Computed values

- Ag3AsS2Te2 (space group C2), in the Ag3SbS2Te2 lattice: PBEsol (remark: doubtful: the gap is so narrow that the bands may be crossed or inverted) calculated band gap 0.06 eV
- Bi3SbAs4Se4 (space group Cm): HSE06+D3(BJ) calculated band gap 0.00 eV
- Na6BeO4 (space group P63mc): HSE06 calculated band gap 3.64 eV
- K3TaSeTe3 (space group R3m), uniaxial strain ∥ [0001]: +1%: r²SCAN calculated band gap 1.60 eV
- Hg2AuAlSe4 (space group I-42m): HSE06 calculated band gap 0.39 eV
- In3GaSe4 (space group R3m), ε_biax = -1% in the (0001) plane: GW (G₀W₀@r2SCAN) calculated band gap 1.70 eV
- Ba2SrAs2 (space group P-3m1): HSE06 calculated band gap 0.98 eV
- Cs4RbF6 (space group R-3c): HSE06 calculated band gap 0.33 eV
- CuFeCl5 (space group P-1): HSE06 calculated band gap 2.50 eV
- PbGeS2 (space group Pmc21): HSE06 calculated band gap 1.52 eV
- Sc2HBr3 (space group C2/m): HSE06 calculated band gap 0.00 eV
- In4Ga3P6Sb (space group R3m): vdW-DF2 calculated band gap 0.00 eV